{"formula": "tetraindium triselenide", "sg": "#58", "case": "Se vacancy, site 4g at 0.34 0.42 0", "xc": "r²SCAN+rVV10 with HSE06 band edges", "remark": "further charges may be stable", "E(0/+2) - E_VBM [eV]": 0.00, "E_CBM - E(0/+2) [eV]": 0.60}
{"formula": "TiZrAs₂", "sg": "#187", "xc": "r2SCAN", "Zr 4d orbital occupancy per atom": 3.1, "Zr 4d-band center vs. EF (occupied states) [eV]": -3.04, "Ti 3d orbital occupancy per atom": 2.9, "Ti 3d-band center vs. EF (occupied states) [eV]": -2.50, "As 4s orbital occupancy per atom": 1.5, "As 4s-band center vs. EF (occupied states) [eV]": -11.69}
{"formula": "3R-molybdenum sulfide selenide", "xc": "r²SCAN+rVV10", "average electron effective mass [m_e]": 0.68}
{"formula": "Al₂Ba", "sg": "#74", "xc": "r2SCAN", "reflectance at 450 nm [%]": 61, "reflectance at 550 nm [%]": 57, "reflectance at 633 nm [%]": 56, "reflectance at 650 nm [%]": 56}
{"formula": "chalcopyrite copper iron sulfide", "xc": "r²SCAN shifted to the HSE06 gap", "RI (long-wavelength limit)": 3.46, "high-frequency dielectric constant": 12.0, "RI at 589 nm": 5.04, "long-wavelength birefringence": 0.000, "optical anisotropy Δn (589 nm)": 0.104, "lowest photon energy with direct absorption coefficient α_dir ≥ 1 μm⁻¹ [eV]": 1.71}
{"formula": "MgNiSi2O6", "sg": "C2/c", "xc": "r²SCAN+U", "main component Vzz of the EFG tensor at Mg [×10²¹ V/m²]": -2.60, "quadrupole asymmetry parameter for magnesium": 0.11, "absolute value of eQV_zz/h at the magnesium nucleus [MHz]": 12.5, "highest pure quadrupole resonance frequency of magnesium [MHz]": 3.75, "main component Vzz of the EFG tensor at Ni [×10²¹ V/m²]": -1.49, "quadrupole asymmetry parameter for nickel": 0.24}
{"formula": "In₂Na₂SiS₆", "sg": "#9", "xc": "r2SCAN", "elastic constant C11 [GPa]": 41.2, "elastic constant C12 [GPa]": 24.0, "elastic constant C13 [GPa]": 19.4, "elastic constant C22 [GPa]": 30.2, "elastic constant C23 [GPa]": 13.3, "elastic constant C33 [GPa]": 44.5}
{"formula": "SmEr3S6", "sg": "P21/m", "case": "(001) surface, ending in S over Er, from the bulk band edges", "xc": "HSE06", "remark": "4f levels left out", "surface EA [eV]": 3.69}
{"formula": "C₅H₆O₂S₃Se", "sg": "#14", "xc": "HSE06", "calculated electronic band gap [eV]": 2.55}
{"formula": "MgY₄Se₇", "sg": "#8", "xc": "HSE06 with spin–orbit coupling", "intrinsic σ/τ at 600 K [×10¹⁸ per Ω m s]": 1.3e-05, "intrinsic σ/τ at 900 K [×10¹⁸ per Ω m s]": 0.0016}
{"formula": "NbZnSr₂O₆", "sg": "#14", "xc": "r2SCAN", "Zn 3d orbital occupancy per atom": 9.8, "Zn 3d-band center vs. EF (occupied states) [eV]": -4.92, "Nb 4d orbital occupancy per atom": 2.6, "Nb 4d-band center vs. EF (occupied states) [eV]": -3.49, "O 2p orbital occupancy per atom": 5.1, "O 2p-band center vs. EF (occupied states) [eV]": -1.97}
{"formula": "CaRuNiSi2", "sg": "I-4m2", "case": "Zr substituting for Ca, 1 in 5", "xc": "r²SCAN+SOC", "remark": "doubtful: it includes the strain energy of another functional's geometry", "substitutional energy [eV]": -0.15}